Simulation summary

At the PBEsol level, HfPd5 (Cmmm) shows a conventional cell volume of 182.7 Å³ and a number of formula units Z of 2.
According to r²SCAN, Lu2CoGa8 (P4/mmm) has a conventional cell volume of 186.3 Å³, a number of atoms in the cell of 11 and a volume per atom of 16.94 Å³.
According to r2SCAN+U, NaPu(CO3)2 (Pmc2_1) has a conventional cell volume (Z = 2) of 232.0 Å³ and a volume per atom of 11.60 Å³.
At the PBEsol level, ScNi2Si2 (I4/mmm) shows a conventional cell volume of 135.4 Å³, a number of formula units Z of 2 and a volume per atom of 13.54 Å³.
At the r²SCAN level, TiNbCuAl5 (P4/mmm) shows a conventional cell volume (Z = 1) of 123.6 Å³.
According to r2SCAN+rVV10, Rb2PtAs2 (Cmcm) has a conventional cell volume (20 atoms) of 598.0 Å³ and a volume per atom of 29.90 Å³.
According to GFN1-xTB (tight binding), SnGeSi8 (R3m) has a conventional cell volume (hexagonal axes) of 690.4 Å³ and a number of formula units Z of 3.
According to r2SCAN+rVV10, BiGeTaO6 (C2) has a conventional cell volume (Z = 4) of 419.8 Å³.
At the r²SCAN level, V6CN2 (P-31m) shows a conventional cell volume of 94.41 Å³, a number of atoms in the cell of 9 and a volume per atom of 10.49 Å³.
According to vdW-DF-C09, V2MoTe6 (C2/m) has a conventional cell volume (18 atoms) of 438.7 Å³.
At the r²SCAN level, M-GdTaO4 shows a conventional cell volume of 303.4 Å³ and a number of formula units Z of 4.
At the r²SCAN level, ordered Zr0.5Hf0.5Ir3 (P4/mmm) shows a conventional cell volume (8 atoms) of 123.2 Å³.